First-principles data

crystal, symmetry, functional, result
Ni₂Mo₃O₈, P6₃mc, RPBE, theoretical smallest valence-to-conduction band separation at the same k-point 0.55 eV
CsEuScF₇, Cmcm, HSE06, theoretical smallest valence-to-conduction band separation at the same k-point 4.83 eV
LuIn(BO3)2, R-3, HSE06, theoretical smallest valence-to-conduction band separation at the same k-point 6.14 eV; theoretical band gap in the presence of spin-orbit coupling 5.67 eV
K2Ce(NO3)6, P21/c, HSE06, theoretical smallest valence-to-conduction band separation at the same k-point 3.21 eV; theoretical band gap in the presence of spin-orbit coupling 3.06 eV; theoretical E_g^dir (with SOC) 3.06 eV